Simulation summary

formula & space group & functional & remark & result \\
\hline
SnSiGe$_2$ & P$\bar{4}$m2, #115 & rSCAN & - & cell volume 99.53 Å³; number of formula units Z 1 \\
Y7RuBr12 & R-3 & r²SCAN+rVV10 & - & cell volume (hexagonal axes) 1825 Å³; number of atoms in the cell 60 \\
SnSi$_5$C$_4$Ge$_2$ & P3m1, #156 & GGA-PBE & - & cell volume 175.9 Å³; number of formula units Z 1 \\
SiO$_2$ & Pna2$_1$, #33 & GGA-PBEsol & - & cell volume 182.5 Å³; number of formula units Z 4 \\
CaCuMgVSe$_4$ & Cmc2$_1$, #36 & r²SCAN & - & cell volume (32 atoms) 665.9 Å³ \\
Au$_2$NiAg$_3$In$_2$ & C222, #21 & vdW-DF-cx & - & cell volume (Z = 2) 273.2 Å³ \\
InZrN & P3m1, #156 & r²SCAN & - & cell volume (Z = 26) 1304 Å³ \\
Sr$_2$PbSnO$_6$ & C2/m, #12 & GGA-PBE & - & cell volume 291.4 Å³; number of formula units Z 2 \\
Ca12PtZn6 & Im-3 & r²SCAN & - & cell volume (Z = 2) 1095 Å³ \\
CrFe$_2$ZnN & P4/mmm, #123 & GAM & doubtful & cell volume 60.25 Å³; number of formula units Z 1 \\
SnSi$_2$O$_6$ & C2, #5 & rigid-ion Morse (force field) & - & cell volume 266.9 Å³; number of formula units Z 2 \\
KFeO$_2$ & I$\bar{4}$2d, #122 & HSE & - & cell volume 254.7 Å³; number of formula units Z 4 \\
Na$_3$Li$_7$S$_5$ & Cm, #8 & r²SCAN+rVV10 & - & cell volume 498.0 Å³; number of formula units Z 2 \\
U$_4$Ru$_7$B$_6$ & Im$\bar{3}$m, #229 & r²SCAN & - & cell volume 458.3 Å³; number of formula units Z 2 \\
cubic SrZrO$_3$ & Pm$\bar{3}$m, #221 & r²SCAN & - & cell volume (5 atoms) 71.49 Å³; volume per atom 14.30 Å³ \\
K$_2$SeF$_2$Cl$_4$ & I4/mmm, #139 & r²SCAN & - & cell volume 428.9 Å³; number of formula units Z 2 \\
AlTeS$_2$ & R$\bar{3}$m, #166 & r²SCAN & - & cell volume (hexagonal axes, 12 atoms) 259.1 Å³; volume per atom 21.59 Å³ \\
MgO & Fm$\bar{3}$m, #225 & DFT-LDA & - & cell volume (Z = 4) 73.80 Å³; volume per atom 9.225 Å³ \\
AgNaSn$_2$I$_6$ & R3, #146 & r²SCAN & - & cell volume (hexagonal axes, 30 atoms) 1174 Å³ \\
Mg$_3$Y$_3$PtSi$_2$ & P$\bar{6}$2m, #189 & PET-OMat-S (machine-learned potential) & - & cell volume 192.6 Å³; number of formula units Z 1 \\
Na$_3$LuF$_6$ & Cm, #8 & r²SCAN+rVV10 & - & cell volume (20 atoms) 251.6 Å³; volume per atom 12.58 Å³ \\
W4CuAgGa2 & Pm & HSE & - & cell volume (8 atoms) 124.6 Å³ \\
K$_2$MgZnF$_6$ & Fm$\bar{3}$m, #225 & PET-MAD-S 1.6 (machine-learned potential) & - & cell volume 515.3 Å³; number of formula units Z 4; volume per atom 12.88 Å³ \\
LaRh & Cmcm, #63 & r²SCAN & - & cell volume 189.0 Å³; number of formula units Z 4 \\